{"formula": "B2ClBr5", "sg": "Pm, no. 6", "xc": "HSE06+D3", "conventional cell volume [Å³]": 271.9, "number of formula units Z": 1}
{"formula": "InAgCa2O4", "sg": "P4/mmm, no. 123", "xc": "SevenNet-0 (machine-learned potential)", "unit cell volume (8 atoms) [Å³]": 140.7}
{"formula": "Cu4Sc2YLaO8", "sg": "C2/m, no. 12", "xc": "MACE-MPA-0 (machine-learned potential)", "volume of the conventional unit cell (32 atoms) [Å³]": 485.5}
{"formula": "Ta3GdH8", "sg": "Pm-3m, no. 221", "xc": "r2SCAN", "cell volume [Å³]": 102.0, "number of formula units Z": 1}
{"formula": "Mg5STe4", "sg": "R3m, no. 160", "xc": "SevenNet-l3i5 (machine-learned potential)", "unit cell volume (hexagonal axes) [Å³]": 960.6, "number of formula units Z": 3}
{"formula": "Nb4CN2", "sg": "I4/mmm, no. 139", "xc": "SevenNet-0 (machine-learned potential)", "unit cell volume (14 atoms) [Å³]": 174.5}
{"formula": "ilmenite BiNaO3", "xc": "HSEsol", "cell volume V (hexagonal axes, 30 atoms) [Å³]": 419.4}
{"formula": "Cd5S2Se3", "sg": "Imm2, no. 44", "xc": "HSE06", "unit-cell volume [Å³]": 551.5, "number of atoms in the cell": 20}
{"formula": "ferroelectric orthorhombic HfO2", "xc": "PBEsol", "unit cell volume [Å³]": 130.6, "number of atoms in the cell": 12, "volume per atom [Å³]": 10.89}
{"formula": "zincblende BP", "sg": "F-43m, no. 216", "xc": "LDA", "volume of the conventional unit cell (Z = 4) [Å³]": 90.35, "volume per atom [Å³]": 11.29}
{"formula": "CuLi4NBrCl", "sg": "Imm2, no. 44", "xc": "PBEsol", "unit cell volume (Z = 2) [Å³]": 256.8, "volume per atom [Å³]": 16.05}
{"formula": "A15 Mo3Sn", "sg": "Pm-3n", "xc": "TM", "cell volume [Å³]": 131.5, "number of atoms in the cell": 8}
{"formula": "Ru3NbGe2", "sg": "P4/mmm, no. 123", "xc": "r2SCAN", "unit-cell volume [Å³]": 85.72, "number of atoms in the cell": 6, "volume per atom [Å³]": 14.29}
{"formula": "NiTi2F9", "sg": "P-3m1, no. 164", "xc": "CHGNet 0.3.0 (machine-learned potential)", "cell volume V [Å³]": 181.8, "number of formula units Z": 1, "volume per atom [Å³]": 15.15}
{"formula": "In3GaN4", "sg": "P-43m, no. 215", "xc": "PBEsol", "unit cell volume [Å³]": 115.0, "number of formula units Z": 1}
{"formula": "Al3BP2As2", "sg": "Pmm2, no. 25", "xc": "PET-OMAD-S (machine-learned potential)", "unit-cell volume [Å³]": 153.3, "number of atoms in the cell": 8, "volume per atom [Å³]": 19.17}
{"formula": "PdF2-type MgF2", "xc": "PET-MAD-S 1.6+D3(BJ) (machine-learned potential)", "conventional cell volume (Z = 4) [Å³]": 117.9}
{"formula": "Ga3Co2V3", "sg": "P-62m, no. 189", "xc": "PBEsol", "unit cell volume (Z = 1) [Å³]": 102.3}
{"formula": "AgPd3Ba6", "sg": "P21/m, no. 11", "xc": "r2SCAN", "cell volume [Å³]": 788.2, "number of formula units Z": 2, "volume per atom [Å³]": 39.41}
{"formula": "Ru2FeSc3Si3", "sg": "Amm2, no. 38", "xc": "PET-OMat-S (machine-learned potential)", "unit-cell volume (Z = 2) [Å³]": 275.3, "volume per atom [Å³]": 15.29}
{"formula": "Y3FeAg", "sg": "P21/m", "xc": "PBEsol", "volume of the conventional unit cell (Z = 2) [Å³]": 237.1}
{"formula": "AgMg2AlO4", "sg": "I-42m", "xc": "HISS", "cell volume [Å³]": 193.1, "number of formula units Z": 2, "volume per atom [Å³]": 12.07}
{"formula": "KBaAs", "sg": "P4/nmm", "xc": "r²SCAN+rVV10", "unit cell volume (6 atoms) [Å³]": 206.8}
{"formula": "AgAuCaSiGe", "sg": "C2221, no. 20", "xc": "r2SCAN", "unit-cell volume [Å³]": 391.5, "number of formula units Z": 4, "volume per atom [Å³]": 19.58}
{"formula": "Mg2Si", "sg": "Fm-3m", "xc": "r2SCAN", "cell volume (Z = 4) [Å³]": 253.4}
{"formula": "AlInS2Se", "sg": "Cc", "xc": "PBEsol", "unit cell volume (20 atoms) [Å³]": 539.8}
{"formula": "In2CAt2", "sg": "P-3m1, no. 164", "xc": "rev-vdW-DF2", "conventional cell volume (Z = 1) [Å³]": 133.0}
{"formula": "ZrIn3La3Te8", "sg": "R-3m, no. 166", "xc": "PBEsol", "unit-cell volume (hexagonal axes) [Å³]": 1596, "number of atoms in the cell": 45, "volume per atom [Å³]": 35.47}
{"formula": "Sn2AlPd2NiHf3Li", "sg": "Imm2, no. 44", "xc": "r2SCAN", "unit-cell volume (Z = 2) [Å³]": 364.2}
{"formula": "BiCdRbCl6", "sg": "P312, no. 149", "xc": "LDA", "unit-cell volume (Z = 1) [Å³]": 271.9, "volume per atom [Å³]": 30.21}
{"formula": "RuCr2", "sg": "Fd-3m, no. 227", "xc": "PET-OMat-S (machine-learned potential)", "unit cell volume [Å³]": 295.6, "number of formula units Z": 8, "volume per atom [Å³]": 12.32}
{"formula": "Fe2(C2H10N2)(SO4)2F2·2H2O", "sg": "P-1, no. 2", "xc": "r²SCAN+rVV10", "unit cell volume [Å³]": 295.5, "number of formula units Z": 1}